Simulation summary

Formula, Symmetry, Method, Remark, Result
Ba5ScMn2O10, #139, PBE+U, -, cell volume V 580.3 Å³; number of formula units Z 2; volume per atom 16.12 Å³
ZrAg2, I4/mmm, MEAM (force field), doubtful: it relaxed to a cell whose proportions differ from the given one's by over 8%, unit cell volume 113.4 Å³; number of formula units Z 2; volume per atom 18.90 Å³
V6IrNi, #200, r²SCAN, -, volume of the unit cell (Z = 1) 103.9 Å³
MgTaNbO6, #102, GGA-PBEsol, -, volume of the conventional unit cell (Z = 2) 204.7 Å³; volume per atom 11.37 Å³
Ga6NP4As, #156, GFN1-xTB (tight binding), -, unit-cell volume 254.7 Å³; number of atoms in the cell 12
ZrCuB, #47, r²SCAN, -, conventional cell volume (12 atoms) 156.5 Å³; volume per atom 13.04 Å³
MgIn2Se4, #82, GGA-PBEsol, -, unit cell volume (Z = 2) 389.8 Å³; volume per atom 27.84 Å³
Ta3Mo4, #12, PET-OMAD-S (machine-learned potential), -, unit cell volume (14 atoms) 226.9 Å³
Li2MgSb, #123, PET-OMAD-S (machine-learned potential), -, volume of the conventional unit cell (Z = 1) 77.13 Å³; volume per atom 19.28 Å³
Nb2VB6, #191, r²SCAN, -, volume of the unit cell (9 atoms) 78.66 Å³
TaAlF5, #12, r²SCAN, -, cell volume (Z = 2) 170.1 Å³; volume per atom 12.15 Å³
CuAu-ordered CuInS2, #115, BEEF-vdW, -, volume of the unit cell (4 atoms) 89.23 Å³; volume per atom 22.31 Å³
Sr2HfTiO6, #38, rVV10, -, volume of the conventional unit cell (20 atoms) 270.5 Å³
Li2SnGa2As, P3m1, GGA-PBEsol, -, unit-cell volume 114.2 Å³; number of formula units Z 1
Bi2CrMoO6, #146, r²SCAN, -, "unit cell volume (hexagonal axes, 30 atoms) 378.3 Å³; volume per atom 12.61 Å³"
cristobalite-type AlPO4, #82, GGA-PBEsol, -, unit cell volume (12 atoms) 187.5 Å³
Ag2SiSe2S, #36, MACE-MPA-0 (machine-learned potential), -, unit-cell volume (24 atoms) 584.0 Å³
Ca2Ag5Zn5, #47, r²SCAN, -, cell volume V (12 atoms) 225.4 Å³
SnGe5C6, #157, PET-OMAD-S+D3(BJ) (machine-learned potential), -, unit-cell volume 147.4 Å³; number of atoms in the cell 12
Si2Se3, #147, r2SCAN+rVV10, -, cell volume V 1165 Å³; number of formula units Z 8
SrSi4O9, #12, r²SCAN, -, volume of the conventional unit cell (Z = 4) 763.8 Å³
Ga2PSb, #122, DFT-LDA, -, unit cell volume 373.7 Å³; number of formula units Z 4
face-centered cubic Mo, -, GGA-PBE, -, volume of the unit cell 64.22 Å³; number of atoms in the cell 4
CrNbO4, #119, r²SCAN, -, conventional cell volume (Z = 2) 143.9 Å³
PdPt4Ni3, I4/mmm, GGA-PBEsol, -, unit cell volume (16 atoms) 213.5 Å³
RuH3, #167, MACE-MPA-0 (machine-learned potential), doubtful: it relaxed to a cell whose proportions differ from the given one's by over 8%, cell volume V (hexagonal axes) 158.9 Å³; number of atoms in the cell 24
InSb, -, SCAN, -, unit cell volume (8 atoms) 275.7 Å³
AsAlNSb, #156, GGA-PBE, -, unit cell volume 84.86 Å³; number of formula units Z 1
ZrVGe, #189, r²SCAN, -, conventional cell volume (9 atoms) 155.9 Å³
Ru, Fm-3m, RPBE, -, cell volume (4 atoms) 56.00 Å³
PtNiAl, P3m1, EAM (force field), doubtful: it relaxed to a cell whose proportions differ from the given one's by over 8%, cell volume V 41.53 Å³; number of atoms in the cell 3
Ca3CdO4, #65, r²SCAN, -, unit cell volume (16 atoms) 216.7 Å³; volume per atom 13.54 Å³